HSE06 predicts that AlZn2La4 (R-3m) has a cell volume V (hexagonal axes, 21 atoms) of 619.7 Å³.
HSE06 predicts that Ta10AgAu (C2/m) has a cell volume V of 429.0 Å³, a number of atoms in the cell of 24 and a volume per atom of 17.87 Å³.
HSE06 predicts that HfTe4 (P21/m) has a conventional cell volume (10 atoms) of 370.7 Å³ and a volume per atom of 37.07 Å³.
r²SCAN predicts that Pt2NaSb2 (P4/nmm) has a unit cell volume (10 atoms) of 228.2 Å³ and a volume per atom of 22.82 Å³.
r²SCAN+U predicts that MnNiLa2O6 (I4/m) has a unit cell volume (Z = 2) of 231.8 Å³ and a volume per atom of 11.59 Å³.
rVV10 gives SnGeIn2S5 (R3m) a cell volume (hexagonal axes) of 641.0 Å³ and a number of formula units Z of 3.
PBEsol gives zinc-blende BeO a conventional cell volume (8 atoms) of 55.02 Å³ and a volume per atom of 6.877 Å³.
r²SCAN predicts that TaRh (Pmma) has a cell volume of 187.5 Å³ and a number of formula units Z of 6.
LDA gives CdS (P63mc) a unit cell volume of 189.3 Å³ and a number of formula units Z of 4.
SevenNet-0 (machine-learned potential) gives YH3O3 (P63) (remark: doubtful) a unit cell volume of 124.9 Å³, a number of formula units Z of 2 and a volume per atom of 8.919 Å³.
PBE gives InBPAs (Pmm2) a cell volume V of 77.60 Å³ and a number of atoms in the cell of 4.
PET-MAD-S 1.6 (machine-learned potential) gives Pb2Al2ZrCa (I4mm) a volume of the conventional unit cell of 285.9 Å³ and a number of atoms in the cell of 12.
r²SCAN+rVV10 gives SnSiP (Cmcm) a conventional cell volume (Z = 4) of 272.6 Å³.
HSE06 predicts that BiFeO4 (Cmmm) has a volume of the unit cell (Z = 2) of 143.4 Å³ and a volume per atom of 11.95 Å³.
vdW-DF3-opt2 predicts that InSc4YN6 (Pmmm) has a volume of the conventional unit cell (12 atoms) of 145.3 Å³.
SevenNet-l3i5 (machine-learned potential) gives Pb2GeS3 (P-3m1) a unit cell volume of 148.6 Å³ and a number of formula units Z of 1.
r²SCAN gives Re3Tc (P63/mmc) a unit cell volume (Z = 2) of 116.6 Å³.
r²SCAN predicts that SnZnTi6 (Pm-3) has a unit cell volume of 135.6 Å³ and a number of atoms in the cell of 8.
HSE06+D3(BJ) gives Zr3SeS (Cmcm) a volume of the conventional unit cell of 382.7 Å³ and a number of formula units Z of 4.
r²SCAN gives Ti2ZrTe (I-4) a unit cell volume of 643.2 Å³, a number of atoms in the cell of 32 and a volume per atom of 20.10 Å³.
HISS predicts that Fe3Se (Cmcm) has a unit-cell volume (Z = 4) of 254.9 Å³.
PET-MAD-S 1.6 (machine-learned potential) predicts that SnSi5C6 (P3m1) has a volume of the unit cell (Z = 1) of 135.5 Å³.
MACE-MPA-0 (machine-learned potential) predicts that InNaH2O2 (C2) has a volume of the unit cell of 159.1 Å³ and a number of atoms in the cell of 12.
PBEsol predicts that B2 RhY has a unit-cell volume (2 atoms) of 38.85 Å³ and a volume per atom of 19.43 Å³.
PBEsol gives AgTi4 (I4/mmm) a unit cell volume of 165.7 Å³, a number of atoms in the cell of 10 and a volume per atom of 16.57 Å³.
r²SCAN predicts that Ag2SeS4 (P1) has a conventional cell volume (7 atoms) of 184.4 Å³ and a volume per atom of 26.34 Å³.
BEEF-vdW predicts that ScAsTe (P4/nmm) has a unit cell volume (Z = 2) of 136.7 Å³.
r²SCAN+U+rVV10 gives WCoCl5 (C2/m) a unit cell volume (Z = 4) of 641.5 Å³ and a volume per atom of 22.91 Å³.
MACE-MPA-0 (machine-learned potential) gives Nb3CS2 (P-3m1) a unit-cell volume (Z = 2) of 172.6 Å³.
optB88-vdW predicts that Ca3InO (Pm-3m) has a conventional cell volume of 113.9 Å³, a number of formula units Z of 1 and a volume per atom of 22.78 Å³.
r²SCAN gives SnInPt4La2 (P-3m1) a volume of the unit cell (Z = 1) of 176.6 Å³.
r²SCAN+rVV10 gives AsTeCl (P63mc) a conventional cell volume (Z = 2) of 160.8 Å³ and a volume per atom of 26.80 Å³.